DFT results

Si2Se3 [P-3] was studied in r2SCAN+rVV10, where its volume equals 29 Å³ per atom.